{"formula": "LaPaC2", "sg": "R-3m", "case": "(10-14) surface", "xc": "r2SCAN meta-GGA", "remark": "on (10−14), next to C, La and Pa, at a higher saddle than the lowest, with the bond at 1.19 Å", "ETS for N2 dissociation in r2SCAN [eV]": 0.32}